DFT results

Compound  Functional  Remark  Result
monolayer WSSe (Se side down)/In(001)  r2SCAN+rVV10  -  unrelaxed W$_{sep}$ 0.368 J/m2; vertical separation d$_z$ at the interface 3.37 Å; WF of the contact 4.06 eV; vacuum level shift on adding the 2D layer 0.775 eV
monolayer PtS$_2$/TiS$_2$  r2SCAN+rVV10  -  unrelaxed W$_{sep}$ 0.276 J/m2; vertical separation d$_z$ at the interface 3.19 Å; WF of the contact 5.98 eV; vacuum level shift on adding the 2D layer -0.141 eV
monolayer α-In$_2$Se$_3$ (tetrahedral In down)/Ta(111)  r2SCAN+rVV10  the sheet didn't stay whole  unrelaxed W$_{sep}$ 6.004 J/m2; vertical separation d$_z$ at the interface 0.923 Å; WF of the contact 3.867 eV; vacuum level shift on adding the 2D layer 0.818 eV
monolayer GaSe/Os(0001)  r2SCAN+rVV10  -  unrelaxed W$_{sep}$ 0.912 J/m2; vertical separation d$_z$ at the interface 2.47 Å; WF of the contact 5.46 eV; vacuum level shift on adding the 2D layer -1.29 eV
monolayer MoSSe (S side down)/VN(100)  r2SCAN+rVV10  -  unrelaxed W$_{sep}$ 0.781 J/m2; vertical separation d$_z$ at the interface 2.71 Å; WF of the contact 3.77 eV; vacuum level shift on adding the 2D layer 0.157 eV
monolayer MoSe$_2$/Tl(0001)  r2SCAN+rVV10  -  unrelaxed W$_{sep}$ 0.476 J/m2; vertical separation d$_z$ at the interface 3.17 Å; WF of the contact 3.52 eV; vacuum level shift on adding the 2D layer 0.642 eV
monolayer PdS2 on Sb(0001)  r2SCAN+rVV10  -  unrelaxed W$_{sep}$ 0.337 J/m2; vertical separation d$_z$ at the interface 2.847 Å; WF of the contact 4.411 eV; vacuum level shift on adding the 2D layer 0.107 eV
monolayer BiOBr/Ag(100)  r2SCAN+rVV10  -  unrelaxed W$_{sep}$ 0.427 J/m2; vertical separation d$_z$ at the interface 2.866 Å; WF of the contact 4.292 eV
monolayer MoTe2 on Y(0001)  r2SCAN+rVV10  -  unrelaxed W$_{sep}$ 1.76 J/m2; vertical separation d$_z$ at the interface 2.65 Å; WF of the contact 3.32 eV; vacuum level shift on adding the 2D layer 1.06 eV
monolayer MoSe$_2$/Ir(110)  r2SCAN+rVV10  -  unrelaxed W$_{sep}$ 1.48 J/m2; vertical separation d$_z$ at the interface 2.33 Å; WF of the contact 4.96 eV
monolayer h-BN on Pt3Sn(111)  r2SCAN+rVV10  -  unrelaxed W$_{sep}$ 0.400 J/m2; vertical separation d$_z$ at the interface 3.472 Å; WF of the contact 5.244 eV; vacuum level shift on adding the 2D layer -0.601 eV
monolayer PtTe$_2$/Ir(110)  r2SCAN+rVV10  -  unrelaxed W$_{sep}$ 2.310 J/m2; vertical separation d$_z$ at the interface 2.108 Å; WF of the contact 4.925 eV
monolayer BiOI/Pd(111)  r2SCAN+rVV10  -  unrelaxed W$_{sep}$ 0.888 J/m2; vertical separation d$_z$ at the interface 2.468 Å; WF of the contact 5.320 eV; vacuum level shift on adding the 2D layer -0.789 eV
monolayer MoSi$_2$N$_4$/As(0001)  r2SCAN+rVV10  -  unrelaxed W$_{sep}$ 0.262 J/m2; vertical separation d$_z$ at the interface 3.426 Å; WF of the contact 4.577 eV; vacuum level shift on adding the 2D layer -0.211 eV
monolayer SnSe2 on Pd(100)  r2SCAN+rVV10  the sheet didn't stay whole  unrelaxed W$_{sep}$ 4.40 J/m2; vertical separation d$_z$ at the interface 1.60 Å; WF of the contact 5.16 eV; vacuum level shift on adding the 2D layer -0.0158 eV
monolayer PdSe$_2$/RuO$_2$(110)  r2SCAN+rVV10  -  unrelaxed W$_{sep}$ 0.637 J/m2; vertical separation d$_z$ at the interface 1.919 Å; WF of the contact 5.521 eV; vacuum level shift on adding the 2D layer -0.428 eV
monolayer HfSe2 on Cu(100)  r2SCAN+rVV10  -  unrelaxed W$_{sep}$ 0.946 J/m2; vertical separation d$_z$ at the interface 2.33 Å; WF of the contact 4.66 eV
monolayer Sb$_2$Te$_3$/1T-TaSe$_2$  r2SCAN+rVV10  -  unrelaxed W$_{sep}$ 0.293 J/m2; vertical separation d$_z$ at the interface 3.375 Å; WF of the contact 4.849 eV
monolayer antimonene/1T-TaS$_2$  r2SCAN+rVV10  -  unrelaxed W$_{sep}$ 0.280 J/m2; vertical separation d$_z$ at the interface 3.31 Å; WF of the contact 5.19 eV; vacuum level shift on adding the 2D layer -0.442 eV
monolayer InSe/Pb(100)  r2SCAN+rVV10  -  unrelaxed W$_{sep}$ 0.320 J/m2; vertical separation d$_z$ at the interface 3.199 Å; WF of the contact 3.954 eV; vacuum level shift on adding the 2D layer 0.301 eV
monolayer ZrS$_3$/Ag(110)  r2SCAN+rVV10  -  unrelaxed W$_{sep}$ 0.702 J/m2; vertical separation d$_z$ at the interface 2.474 Å; WF of the contact 4.161 eV; vacuum level shift on adding the 2D layer 0.532 eV
monolayer SnSe/Cr(110)  r2SCAN+rVV10  the sheet didn't stay whole  unrelaxed W$_{sep}$ 4.260 J/m2; WF of the contact 5.012 eV; vacuum level shift on adding the 2D layer 0.343 eV
monolayer Bi2Te3 on TaN(100)  r2SCAN+rVV10  -  unrelaxed W$_{sep}$ 1.241 J/m2; vertical separation d$_z$ at the interface 2.814 Å; WF of the contact 3.123 eV; vacuum level shift on adding the 2D layer 0.997 eV
monolayer SnSe$_2$/Mo(100)  r2SCAN+rVV10  the sheet didn't stay whole  unrelaxed W$_{sep}$ 6.12 J/m2; vertical separation d$_z$ at the interface 1.55 Å; WF of the contact 3.90 eV; vacuum level shift on adding the 2D layer 1.50 eV